Computed values

Na2(HF2)F2 (space group P2/m) by r2SCAN -> magnitude of the VBM offset between spin channels 0.26 eV
NaLi2SiF8 (space group P2/m) by r2SCAN -> magnitude of the VBM offset between spin channels 0.04 eV